Computed values

Calculations on LaSc2NSe2 (P-3m1) with WC yield a volume of the unit cell of 110.9 Å³ and a number of atoms in the cell of 6. Calculations on rock-salt ytterbium phosphide with DFT-r2SCAN yield a volume of the unit cell (Z = 4) of 176.3 Å³. Calculations on tetragonal Fe2B (I4/mcm) with DFT-PBEsol yield a volume of the unit cell (Z = 4) of 103.2 Å³. Calculations on SnGeTe2 (Pm) with DFT-r2SCAN yield a volume of the unit cell of 124.3 Å³ and a number of atoms in the cell of 4. With DFT-PBEsol, we obtain for LiAlTe2 (lithium aluminum telluride) (P3m1) a volume of the unit cell of 104.0 Å³ and a number of atoms in the cell of 4. With DFT-r2SCAN, we obtain for NaVSiO5 (Cc) a volume of the unit cell of 357.8 Å³ and a number of atoms in the cell of 32. With MACE-MPA-0 (machine-learned potential), we obtain for cadmium dolomite (MgCdC2O6) a volume of the unit cell (hexagonal axes, 30 atoms) of 322.2 Å³. With DFT-r2SCAN, we obtain for ZrNiAl-type LaPdSn a volume of the unit cell of 216.4 Å³, a number of formula units Z of 3 and a volume per atom of 24.04 Å³. With LAK, we obtain for Al2SbAs (P-4m2) a volume of the unit cell of 108.1 Å³ and a number of atoms in the cell of 4. With DFT-PBEsol, we obtain for KTlCdSnSe4 (I222) a volume of the unit cell of 436.7 Å³, a number of atoms in the cell of 16 and a volume per atom of 27.29 Å³. With DFT-r2SCAN, we obtain for LaPd2O4 (I41/a) a volume of the unit cell (Z = 4) of 362.9 Å³ and a volume per atom of 12.96 Å³. With vdW-DF2, we obtain for Sc3GaN (Pm-3m) a volume of the unit cell (Z = 1) of 88.05 Å³.